BaAlGeF (space group P4/nmm) / HSE06+SOC / intrinsic thermopower at 300 K with a scattering rate proportional to the density of states -22 μV/K / intrinsic thermopower at 600 K with a scattering rate proportional to the density of states -41 μV/K / intrinsic thermopower at 900 K with a scattering rate proportional to the density of states -46 μV/K
Cs2PdAs2 (space group Cmcm, orthorhombic) / r2SCAN+SOC (remark: The undoped crystal's own electrons and holes change the coefficient by 10 μV/K or more up to 10¹⁹ per cm³ at 900 K, and the second set's often at heavier doping and lower temperature too. Those values hang on the gap, and on giving electrons and holes the same relaxation time. r2SCAN usually makes a gap too narrow. HSE06 gives these bands a gap of 1.40 eV) / intrinsic thermopower at 600 K with a scattering rate proportional to the density of states -456 μV/K / intrinsic thermopower at 900 K with a scattering rate proportional to the density of states -356 μV/K
Ta2NiRuSn2 (space group I-42d, tetragonal) / r2SCAN+SOC (remark: The undoped crystal's own electrons and holes change the coefficient by 10 μV/K or more up to 10¹⁹ per cm³ at 600 K and up to 10²⁰ at 900 K, and the second set's often at heavier doping and lower temperature too. Those values, of which some even have their sign reversed, hang on the gap, and on giving electrons and holes the same relaxation time. HSE06 gives these bands a gap of 0.64 eV) / intrinsic thermopower at 300 K with a scattering rate proportional to the density of states 389 μV/K / intrinsic thermopower at 600 K with a scattering rate proportional to the density of states 147 μV/K / intrinsic thermopower at 900 K with a scattering rate proportional to the density of states 3 μV/K
IrSbS (space group Pca21, orthorhombic) / HSE06+SOC / intrinsic thermopower at 900 K with a scattering rate proportional to the density of states -879 μV/K
TiNiGe (space group Pnma, orthorhombic) / r2SCAN+SOC (remark: The undoped crystal's own electrons and holes change the coefficient by 10 μV/K or more up to 10²¹ per cm³ at 300 K, up to 10²¹ at 600 K and up to 10²¹ at 900 K, and the second set's often at heavier doping and lower temperature too. Those values, of which some even have their sign reversed, hang on the overlap, and on giving electrons and holes the same relaxation time. HSE06 gives these bands no gap) / intrinsic thermopower at 300 K with a scattering rate proportional to the density of states -24 μV/K / intrinsic thermopower at 600 K with a scattering rate proportional to the density of states -25 μV/K / intrinsic thermopower at 900 K with a scattering rate proportional to the density of states -23 μV/K
PbSnS3 (space group Pnma) / HSE06+SOC / intrinsic thermopower at 900 K with a scattering rate proportional to the density of states 198 μV/K
Ge3As2Te6 (space group R3m, rhombohedral) / r2SCAN+SOC (remark: The undoped crystal's own electrons and holes change the coefficient by 10 μV/K or more up to 10²⁰ per cm³ at 300 K, up to 10²⁰ at 600 K and up to 10²⁰ at 900 K, and the second set's often at heavier doping and lower temperature too. Those values hang on the overlap, and on giving electrons and holes the same relaxation time. r2SCAN can close a real gap. HSE06 gives these bands no gap) / intrinsic thermopower at 600 K with a scattering rate proportional to the density of states 24 μV/K / intrinsic thermopower at 900 K with a scattering rate proportional to the density of states 27 μV/K
Ge3As2Se6 (space group R-3m, rhombohedral) / r2SCAN+SOC (remark: The undoped crystal's own electrons and holes change the coefficient by 10 μV/K or more up to 10¹⁹ per cm³ at 600 K and up to 10²⁰ at 900 K, and the second set's often at heavier doping and lower temperature too. Those values hang on the gap, and on giving electrons and holes the same relaxation time. r2SCAN usually makes a gap too narrow. HSE06 gives these bands a gap of 0.54 eV) / intrinsic thermopower at 300 K with a scattering rate proportional to the density of states 137 μV/K / intrinsic thermopower at 600 K with a scattering rate proportional to the density of states 79 μV/K / intrinsic thermopower at 900 K with a scattering rate proportional to the density of states 15 μV/K
SrAgScSe3 (space group P21/m, monoclinic) / HSE06+SOC / intrinsic thermopower at 900 K with a scattering rate proportional to the density of states -364 μV/K
Ag2HgGeS4 (space group Pc, monoclinic) / r2SCAN+SOC (remark: The undoped crystal's own electrons and holes change the coefficient by 10 μV/K or more up to 10¹⁹ per cm³ at 900 K, and the second set's often at heavier doping and lower temperature too. Those values hang on the gap, and on giving electrons and holes the same relaxation time. r2SCAN usually makes a gap too narrow. HSE06 gives these bands a gap of 1.54 eV) / intrinsic thermopower at 600 K with a scattering rate proportional to the density of states -694 μV/K / intrinsic thermopower at 900 K with a scattering rate proportional to the density of states -444 μV/K
SrSn2As2 (space group R-3m, rhombohedral) / HSE06+SOC / intrinsic thermopower at 300 K with a scattering rate proportional to the density of states -5 μV/K / intrinsic thermopower at 600 K with a scattering rate proportional to the density of states 33 μV/K / intrinsic thermopower at 900 K with a scattering rate proportional to the density of states 40 μV/K
TlSe-type In0.5Ga0.5Se (space group I4/mcm, tetragonal) / r2SCAN+SOC (remark: The undoped crystal's own electrons and holes change the coefficient by 10 μV/K or more up to 10²⁰ per cm³ at 300 K, up to 10²⁰ at 600 K and up to 10²⁰ at 900 K, and the second set's often at heavier doping and lower temperature too. Those values hang on the overlap, and on giving electrons and holes the same relaxation time. r2SCAN can close a real gap. HSE06 gives these bands a gap of 0.10 eV) / intrinsic thermopower at 300 K with a scattering rate proportional to the density of states -58 μV/K / intrinsic thermopower at 600 K with a scattering rate proportional to the density of states -57 μV/K / intrinsic thermopower at 900 K with a scattering rate proportional to the density of states -61 μV/K
TeSe2 (space group R-3m) / HSE06+SOC / intrinsic thermopower at 300 K with a scattering rate proportional to the density of states -519 μV/K / intrinsic thermopower at 600 K with a scattering rate proportional to the density of states -261 μV/K / intrinsic thermopower at 900 K with a scattering rate proportional to the density of states -177 μV/K
LaPdScSe3 (space group P21/m, monoclinic) / r2SCAN+SOC (remark: The undoped crystal's own electrons and holes change the coefficient by 10 μV/K or more up to 10²⁰ per cm³ at 300 K, up to 10²⁰ at 600 K and up to 10²⁰ at 900 K, and the second set's often at heavier doping and lower temperature too. Those values, of which some even have their sign reversed, hang on the overlap, and on giving electrons and holes the same relaxation time. r2SCAN can close a real gap. HSE06 gives these bands a gap of 0.21 eV) / intrinsic thermopower at 300 K with a scattering rate proportional to the density of states -50 μV/K / intrinsic thermopower at 600 K with a scattering rate proportional to the density of states -65 μV/K / intrinsic thermopower at 900 K with a scattering rate proportional to the density of states -70 μV/K
ordered SnSe0.5S0.5 (space group Pmn21, orthorhombic) / r2SCAN+SOC (remark: The undoped crystal's own electrons and holes change the coefficient by 10 μV/K or more up to 10¹⁸ per cm³ at 900 K, and the second set's often at heavier doping and lower temperature too. Those values hang on the gap, and on giving electrons and holes the same relaxation time. r2SCAN usually makes a gap too narrow. HSE06 gives these bands a gap of 1.01 eV) / intrinsic thermopower at 600 K with a scattering rate proportional to the density of states -550 μV/K / intrinsic thermopower at 900 K with a scattering rate proportional to the density of states -341 μV/K
KHgSb (space group P63/mmc) / r2SCAN+SOC (remark: The undoped crystal's own electrons and holes change the coefficient by 10 μV/K or more up to 10¹⁸ per cm³ at 300 K, up to 10²⁰ at 600 K and up to 10²⁰ at 900 K, and the second set's often at heavier doping and lower temperature too. Those values, of which some even have their sign reversed, hang on the gap, and on giving electrons and holes the same relaxation time. r2SCAN usually makes a gap too narrow. HSE06 gives these bands a gap of 0.29 eV) / intrinsic thermopower at 300 K with a scattering rate proportional to the density of states -312 μV/K / intrinsic thermopower at 600 K with a scattering rate proportional to the density of states -193 μV/K / intrinsic thermopower at 900 K with a scattering rate proportional to the density of states -155 μV/K